Compound  Space group  Method  Magnetic moment [μB per formula unit]
Ni3TlIn2  P6/mmm  r2SCAN+rVV10  0.00
Mg3Mn4S8  C2/m  r2SCAN  8.00
Rb2GaPu3O12  C2/m  r2SCAN  3.00
Ac2NiMnO6  Fm-3m  r2SCAN+U  5.0